First-principles data

EV93 predicts that corundum-type In2O3 (#167) (-1.5% strain applied along the [1-100] axis) (remark: doubtful) has a direction-averaged hole mass mh (harmonic mean) of 1.576 m0.